## intermetallic Mg4Au5In (space group P4/mmm, no. 123)
DFT (r2SCAN) results
remark: metallic, and in good metals electrons carry most of the heat
transverse sound velocity: 1.30 km s⁻¹
average sound velocity: 1.48 km s⁻¹
θD: 168 K
κ_min: 0.47 W m⁻¹ K⁻¹